Simulation summary

[DFT (r2SCAN)] Eu₅Ru₂O₁₂ in #12: C46 = 6.8 GPa